Calculated properties

DFT-r2SCAN gives Ag₂Te₂S (space group C2/m) a lowest optical phonon at the zone centre (negative if imaginary) of 28.51 cm⁻¹. DFT-HSE06 predicts that the Sc-Ta pair (Sc(Hf)–Ta(Hf)) in HfZrO₄ (space group Pc) (compositionally ordered alloy) has a metastable transition level above valence band (-1/-2) of 5.22 eV, a metastable transition level below conduction band (-1/-2) of 0.36 eV, a metastable transition level above valence band (-2/-3) of 5.30 eV and a metastable transition level below conduction band (-2/-3) of 0.29 eV. DFT-r2SCAN predicts that Mn₂In₂Ge (space group P3̄m1) has a shear modulus of 25 GPa and a Young's modulus of 67 GPa. DFT-r2SCAN predicts that La3B2C2N2 (space group C2/m) (-1% biaxial strain in the (100) plane) has a density of states within about 0.2 eV of the Fermi level of 0.218 states/eV per atom, an energy relative to the unstrained cell of 2.087 meV/atom and a mean in-plane stress, positive in tension of -1.981 GPa. DFT-r2SCAN gives Mg₂PtSn₂ (space group P1̄) a reflectance (450 nm) of 54 %, a reflectance (550 nm) of 52 %, a reflectance (633 nm) of 53 % and a reflectance (650 nm) of 53 %. DFT-r2SCAN predicts that SrCaSn₆ (space group P4/mmm) has a bulk modulus of 47 GPa. DFT-r2SCAN gives MgCdO₂ (space group R3̄m) a field gradient Vzz (O) of 1.10 ×10²¹ V/m², a field gradient's asymmetry (O) of 0.00, a quadrupole coupling size (O) of 0.681 MHz and a highest NQR line (O) of 0.204 MHz. r2SCAN with HSE06 band edges gives rutile MgF2 (space group P42/mnm) (remark: only lower bounds) a p type limit above valence band of -0.33 eV. DFT-r2SCAN predicts that HfNbPd (space group P4/nmm) has a resistivity times mean free path along worst axis of 14.7 ×10⁻¹⁶ Ω m². DFT-r2SCAN gives MgCu₂SnS₄ (space group P4̄2m) a lowest optical phonon at the zone centre (negative if imaginary) of 65.17 cm⁻¹, a mean lattice thermal conductivity at 300 K of 6.103 W/(m K), a lattice thermal conductivity across the c axis at 300 K of 6.393 W/(m K), a lattice thermal conductivity along the c axis at 300 K of 5.524 W/(m K) and a mean lattice thermal conductivity at 300 K with a single isotope of each element of 6.157 W/(m K). r2SCAN+rVV10 gives BaZrSb2 (space group R-3m) a reflectance (450 nm) of 39 %, a reflectance (550 nm) of 31 %, a reflectance (633 nm) of 36 % and a reflectance (650 nm) of 38 %. r2SCAN+U+rVV10 gives FeIBr₅ (space group C2/c) a mean Bader basin volume (Fe) of 12.7 Å³, a mean Bader basin volume (I) of 34.5 Å³ and a mean Bader basin volume (Br) of 38.0 Å³.